Calculated properties

We ran PBE on HfGeZrTiO8 (P2, No. 3) and found that its conventional cell volume (Z = 1) is 154.4 Å³ and its volume per atom is 12.86 Å³. We ran r2SCAN+D4 on Po3Bi2 (R-3m) and found that its conventional cell volume (hexagonal axes, 15 atoms) is 554.4 Å³.